DFT results

At the HSE06 level, HgIn2GeP4 [I-42m] shows a total magnetic moment of 0.00 μB per formula unit. At the PBE level, Li4Fe3Ge [R32] (remark: another spin order may be lower) shows a magnetic moment of 6.62 μB per formula unit. At the HSE06+D3 level, GaPSe2S2 [P222, #16] shows a magnetic moment of 0.00 μB/formula unit. At the r2SCAN level, ZnGeAsP [I212121, #24] shows a total magnetic moment per formula unit of 0.00 μB. According to HSE06, Be2AlPN4 [P-4m2, #115] has a magnetic moment per formula unit of 0.00 μB. According to HSE06, TiVTa2O8 [Imm2] (remark: another spin order may be lower) has a total magnetic moment of 3.0 μB per formula unit. At the r2SCAN+U+rVV10 level, manganese tin bromide (Mn3Sn5Br16) [Cm, #8] shows a magnetic moment of 5.00 μB/formula unit. According to r2SCAN, titanium nickel rhodium boride (TiNi3Rh3B3) [P63mc, #186] has a magnetic moment of 0.00 μB per formula unit. At the r2SCAN+U level, Cr4Sn3AsP8O32 [Cm, #8] (remark: the magnetic order is undecided) shows a total spin moment per formula unit of 15.00 μB. According to r2SCAN+U, sodium vanadium oxide (NaV4O8) [C2/m, #12] (remark: the magnetic order is undecided) has a magnetic moment of 5.00 μB per formula unit. According to r2SCAN+rVV10, indium niobate (InNbO4) [P2/c, #13] has a total magnetic moment of 0.00 μB per formula unit. At the r2SCAN level, calcium magnesium zinc oxide (CaMgZn2O4) [Pmn21, #31] shows a net magnetic moment of 0.00 μB/formula unit. At the HSEsol level, intermetallic Fe2NiGa [F-43m, #216] shows a magnetic moment per formula unit of 5.82 μB. According to r2SCAN, sodium lithium chloride (NaLi4Cl5) [C2/m, #12] has a net magnetisation of 0.00 μB per formula unit. According to B3LYP, LiAl(CN2)2 [P42/nnm, #134] has a total spin moment per formula unit of 0.00 μB. According to r2SCAN, intermetallic Sc4CoRh2In [R-3m, #166] has a magnetic moment of 0.00 μB per formula unit. At the r2SCAN level, aluminum molybdenum oxide (Al2MoO5) [P21/c, #14] shows a magnetic moment per formula unit of 0.00 μB. According to PBEsol, barium titanium oxide (Ba3Ti2O6) [I4/mmm, #139] has a total spin moment of 0.00 μB per formula unit. According to r2SCAN, hafnium nitride (Hf6N5) [C2/m, #12] has a net magnetic moment of 0.00 μB per formula unit. According to PBEsol, RhPt5Ni4 [P4/mmm] has a net magnetisation per formula unit of 3.45 μB. According to r2SCAN, intermetallic Mg3TiAu4 [Pmmm, #47] has a net moment of 0.00 μB/formula unit. According to r2SCAN, tantalum ruthenium boride (Ta2Ru5B4) [Pbam, #55] has a net magnetisation per formula unit of 0.00 μB. At the r2SCAN+U level, aluminum vanadium oxide (AlV3O6) [C2, #5] (remark: the magnetic order is undecided) shows a magnetic moment of 2.0 μB/formula unit. At the r2SCAN+U level, aluminum vanadium oxide (AlVO3) [R3c, #161] shows a total magnetic moment of 2.0 μB/formula unit. According to HSE06, PbNi(BO3)2 [R-3, #148] (remark: the magnetic order is undecided) has a total magnetic moment per formula unit of 0.00 μB. At the r2SCAN level, calcium holmium gallium oxide (CaHoGaO4) [Pnma, #62] (remark: 4f moments left out) shows a total spin moment per formula unit of 0.00 μB. At the r2SCAN+U level, iron vanadium oxide (Fe3V5O12) [P1, #1] shows a net moment per formula unit of 5.0 μB. At the PBE level, cesium potassium tin telluride (CsKSnTe3) [Cmcm, #63] shows a magnetic moment of 0.00 μB per formula unit. According to r2SCAN, Y2CCl [R-3m, #166] has a magnetic moment per formula unit of 0.00 μB. At the PBEsol level, intermetallic Ta4MoWCo2 [P4/mmm, #123] (remark: another spin order may be lower) shows a magnetic moment of 1.80 μB per formula unit. At the r2SCAN+U level, Ni11NbO8(BO3)4 [Pmc21, #26] (remark: the magnetic order is undecided) shows a magnetic moment per formula unit of 1.00 μB. According to PBE, intermetallic MgCo6Ga6 [P6/mmm, #191] (remark: doubtful; another spin order may be lower) has a total spin moment of 3.5 μB/formula unit.